Compound; Symmetry; System; Functional; Remark; Result
C17H16N2; P-1, #2; missing H atom, 2i, frac. coords. 0.44 0.54 0.37, atomic μ fixed by the host's decomposition phases; r2SCAN+rVV10 with HSE06 band edges; -; "formation energy with Fermi level at valence band top (charge +1) 0.59 eV; formation energy with Fermi level at valence band top (charge 0) 1.66 eV; formation energy with Fermi level at valence band top (charge -1) 5.45 eV"
CuPd4; I4/mmm, #139; -; DFT (r2SCAN); -; "unscreened plasma energy of free electrons 6.09 eV; least unscreened plasma energy over polarisations 5.70 eV; lowest plasmon 7.74 eV; plasmonic quality −ε1/ε2 at 633 nm 0.79; sunlight absorbed by an opaque piece 27 %; daylight through a 10 nm film 24 %"
Mg2Si2AsP3; C2, #5; missing P atom, 4c site (0.25, 0.26, 0.71), most favorable growth conditions for this defect; r2SCAN with HSE06 band edges; further charges may be stable; "formation energy with Fermi level at valence band top (charge +3) 1.26 eV; formation energy with Fermi level at valence band top (charge +2) 1.49 eV; formation energy with Fermi level at valence band top (charge +1) 1.73 eV; formation energy with Fermi level at valence band top (charge 0) 2.76 eV; formation energy with Fermi level at valence band top (charge -1) 4.15 eV"
Cd4Sb2S; I4/mmm, #139; -; PET-OMAD-S (machine-learned potential); -; volume 26.9 Å³/atom